First-principles data

With DFT (PBEsol), we obtain for hexagonal LuAuO2 [P6_3/mmc] a conventional cell volume (Z = 2) of 123.0 Å³. With rev-vdW-DF2, we obtain for trigonal NaHf3Te6 [P-3m1] a cell volume V (10 atoms) of 289.5 Å³. With MACE-MPA-0 (machine-learned potential), we obtain for Ca7Sb3O2 [I4/mmm] a cell volume of 605.4 Å³, a number of formula units Z of 2 and a volume per atom of 25.23 Å³. Calculations on AlGa3TeSeS2 [P1] with MACE-MPA-0+D3(BJ) (machine-learned potential) yield a unit cell volume of 194.8 Å³, a number of atoms in the cell of 8 and a volume per atom of 24.35 Å³. With r2SCAN meta-GGA, we obtain for orthorhombic MgRuIn [Pmmm] a unit cell volume of 61.10 Å³, a number of formula units Z of 1 and a volume per atom of 20.37 Å³. With r2SCAN+D4, we obtain for Sb [Im-3m] a conventional cell volume of 52.72 Å³ and a number of atoms in the cell of 2. With HSE06 hybrid DFT, we obtain for Fe3Co2 [Fmmm] a cell volume (20 atoms) of 237.9 Å³. With r2SCAN+rVV10, we obtain for CuAl(SO4)2Cl·14H2O [P-1] a unit cell volume of 498.9 Å³ and a number of atoms in the cell of 55. Calculations on monoclinic MnPO4 [C2/c] with r2SCAN+U+rVV10 yield a unit cell volume (72 atoms) of 875.5 Å³. With MACE-MPA-0 (machine-learned potential), we obtain for orthorhombic Ag2S [Cmcm] (remark: doubtful: it relaxed to a cell whose proportions differ from the given one's by over 8%) a conventional cell volume of 276.3 Å³ and a number of formula units Z of 4. With DFT-LDA, we obtain for monoclinic AlIn2Ga5As8 [Cm] a unit cell volume of 752.2 Å³, a number of formula units Z of 2 and a volume per atom of 23.51 Å³. Calculations on LiYSn [P63/mmc] with r2SCAN meta-GGA yield a unit cell volume (12 atoms) of 279.4 Å³. With DFT-LDA, we obtain for NbB [Pnma] a cell volume V (Z = 4) of 87.89 Å³ and a volume per atom of 10.99 Å³. With Hartree-Fock, we obtain for Mg4P6N12S [I-43m] a unit cell volume (Z = 2) of 565.2 Å³. With r2SCAN meta-GGA, we obtain for tetragonal Zr5Zn4Al [P4/mmm] a conventional cell volume of 185.2 Å³, a number of atoms in the cell of 10 and a volume per atom of 18.52 Å³. With HSE06 hybrid DFT, we obtain for cubic LiMgPdSb [F-43m] a cell volume V of 273.6 Å³, a number of atoms in the cell of 16 and a volume per atom of 17.10 Å³. Calculations on SrMgAg [P4/nmm] with DFT (PBEsol) yield a cell volume V of 165.0 Å³ and a number of atoms in the cell of 6. Calculations on wurtzite ZnO [P6_3mc] with SCAN yield a unit cell volume (Z = 2) of 47.18 Å³ and a volume per atom of 11.79 Å³. With rMS-RPBEl, we obtain for zincblende SiSn a cell volume of 221.3 Å³, a number of formula units Z of 4 and a volume per atom of 27.67 Å³. With HSE06 hybrid DFT, we obtain for hexagonal AgZn5 [P-62m] a conventional cell volume of 91.02 Å³ and a number of atoms in the cell of 6. Calculations on orthorhombic Y2Fe2Al [Immm] with r2SCAN meta-GGA yield a unit cell volume (10 atoms) of 200.4 Å³. With HISS, we obtain for tetragonal Mg2CoPtSb2 [P-4m2] a unit cell volume (Z = 1) of 114.3 Å³. Calculations on hexagonal Sc2O2S [P6_3/mmc] with r2SCAN meta-GGA yield a cell volume V (Z = 2) of 135.2 Å³. Calculations on triclinic RbNbO3 with DFT (PBE) yield a unit cell volume (Z = 4) of 363.4 Å³.